Compound & Symmetry & Theory & Remark & Result \\
\hline
La2CrO2I4 & P-1 & r²SCAN+U & - & cell volume V 629.5 Å³; number of atoms in the cell 18 \\
CaAl$_2$HfO$_6$ & R32 & PET-OMAD-S (machine-learned potential) & - & unit cell volume (hexagonal axes) 292.9 Å³; number of formula units Z 3; volume per atom 9.762 Å³ \\
Ta$_2$TiAl$_9$ & Fmmm & GGA-PBEsol & - & unit cell volume 757.1 Å³; number of atoms in the cell 48 \\
SrRuSi & P4/nmm & DFT-LDA & - & unit cell volume (6 atoms) 129.3 Å³ \\
Pb$_{21}$CoV$_6$O$_{28}$(PO$_4$)$_7$ & R3 & r²SCAN+rVV10 & - & unit-cell volume (hexagonal axes) 3852 Å³; number of formula units Z 3; volume per atom 14.11 Å³ \\
Ag6Mo10O33 & P-1 & revPBE & it relaxed far from the starting structure & cell volume (Z = 1) 999.6 Å³; volume per atom 20.40 Å³ \\
C$_{20}$H$_{12}$F$_2$N$_4$O$_4$ & Cc & SevenNet-l3i5+D3(BJ) (machine-learned potential) & - & cell volume (168 atoms) 1628 Å³ \\
K2AuCuSe2 & C2/m & r²SCAN+D3(BJ)-ATM & - & unit cell volume (12 atoms) 363.0 Å³; volume per atom 30.25 Å³ \\
HfZr$_2$N$_4$ & Pnma & r2SCAN meta-GGA & - & unit cell volume (28 atoms) 335.4 Å³ \\
RhIrO$_4$ & Cmmm & PET-OMAD-S (machine-learned potential) & - & unit-cell volume (Z = 2) 124.8 Å³ \\
Pd$_2$Au$_3$CuSn$_6$ & P$\bar{3}$m1 & PET-OMat-S (machine-learned potential) & - & volume of the unit cell 263.3 Å³; number of formula units Z 1; volume per atom 21.94 Å³ \\
Ge$_3$N$_4$ & I$\bar{4}$3d & r²SCAN+rVV10 & - & cell volume V 319.8 Å³; number of atoms in the cell 28 \\
RbAgOsBr$_6$ & C2 & r²SCAN+rVV10 & - & conventional cell volume (Z = 4) 1207 Å³; volume per atom 33.53 Å³ \\
beta-BaZn2As2 & I4/mmm & GGA-PBEsol & - & cell volume (10 atoms) 222.0 Å³ \\
C38H20F12N4O4Pd2 & P-1 & r²SCAN+rVV10 & - & cell volume (Z = 1) 837.6 Å³ \\
AgZnPS$_2$O$_2$ & C2 & r2SCAN meta-GGA & - & volume of the conventional unit cell 250.0 Å³; number of formula units Z 2; volume per atom 17.86 Å³ \\
TiRuSi & Pnma & PET-OMAD-S (machine-learned potential) & - & unit cell volume (Z = 4) 169.9 Å³; volume per atom 14.16 Å³ \\
NbW$_2$CN$_2$ & C2 & r2SCAN meta-GGA & - & conventional cell volume 125.6 Å³; number of atoms in the cell 12 \\
wurtzite BeO & P63mc & HSEsol & - & conventional cell volume (4 atoms) 26.84 Å³; volume per atom 6.710 Å³ \\
CsHClF & Ima2 & GGA-PBEsol & - & conventional cell volume (Z = 4) 386.0 Å³; volume per atom 24.13 Å³ \\
CdPbP$_2$ & I$\bar{4}$2d & DFT-LDA & - & conventional cell volume 407.9 Å³; number of atoms in the cell 16 \\
BaCaPI & Pmm2 & GGA-PBEsol & - & cell volume V 176.8 Å³; number of formula units Z 1 \\
AlGe$_3$C$_3$N & Pm & GGA-PBEsol & - & cell volume 93.18 Å³; number of formula units Z 1; volume per atom 11.65 Å³ \\
CuH & P63mc & r²SCAN+rVV10 & - & unit cell volume 31.12 Å³; number of atoms in the cell 4 \\
Ga3AlPBi3 & Pmm2 & r2SCAN meta-GGA & - & cell volume 229.8 Å³; number of formula units Z 1 \\
SrMg$_2$Ag$_4$ & I4/mmm & r2SCAN meta-GGA & - & unit-cell volume (Z = 2) 297.8 Å³ \\
Hf$_8$Co$_2$MgAg & I4/mmm & r²SCAN+rVV10 & - & cell volume V 463.0 Å³; number of formula units Z 2 \\
Ag$_3$Pb$_2$Ge$_3$P$_6$ & I$\bar{4}$3m & r2SCAN meta-GGA & - & volume of the unit cell (Z = 4) 1205 Å³ \\
FeB-type HfSi & Pnma & MACE-MPA-0 (a learned potential that was trained on PBE), at its own relaxed structure and not DFT's & - & unit-cell volume 136.2 Å³; number of atoms in the cell 8 \\
K2Zn3SiAs4 & C222 & r²SCAN+rVV10 & - & unit cell volume (20 atoms) 455.2 Å³; volume per atom 22.76 Å³ \\
tetragonal Zn₄SSeTe₂ & P4̄2m & PET-MAD-S 1.6 (machine-learned potential) & - & unit-cell volume (8 atoms) 197.4 Å³ \\
Sr3CaAu4Sb4 & Fmm2 & GGA-PBEsol & - & cell volume V (48 atoms) 1308 Å³; volume per atom 27.24 Å³ \\